Simulation summary

Calculations on CoIrPd [I4mm] with r2SCAN yield a formation energy of 0.1 eV per atom.
With r2SCAN, we obtain for SnAg3Sr2 [Cm] an imaginary part of the interband dielectric function at 3 eV of 6.6 and an imaginary part of the interband dielectric function at 5 eV of 4.0.
Calculations on SnHf2S5Se [Cm] with rVV10 yield an effective mass of electrons of 0.52 mₑ.
With HSE06, we obtain for CrHoO3 [Pnma] (remark: 4f moments left out) a maximum absolute site-projected moment within Cr spheres of 2.41 μ_B. In the lab, CrHoO3 (Pnma) shows an ordered moment of 2.9 μB (orthorhombic perovskite, for Cr, neutron diffraction).
With r2SCAN, we obtain for RuYSi2 [P2_1/m] a formation energy of -0.9 eV per atom.
Calculations on NiYSb2 [P4/nmm] with r2SCAN yield a dNN(Ni–Sb) of 2.53 angstrom, a Sb–Sb nearest-neighbor distance of 3.07 angstrom and a dNN(Y–Ni) of 3.14 angstrom.
With r2SCAN, we obtain for LiEu4C3N6I3 [P6_3/mmc] a net magnetization of 1.6 μB/atom.
With r2SCAN with HSE06 band edges, we obtain for the sulfur vacancy in AlAgP2S6 [Fdd2] (16b site (0.03, 0.27, 0.66), under growth conditions most favorable to the defect) (remark: further charges may be stable) a formation energy at the VBM for charge state 0 of 0.63 eV.